We ran PET-OMAD-S (machine-learned potential) on Ba2Lu2AgAuSe2Te4 (Amm2, no. 38) and found that its formation energy is -1.20 eV per atom.

When V4NbB4 (I4/m, no. 87) is calculated with DFT-r2SCAN, the formation energy is -0.40 eV per atom.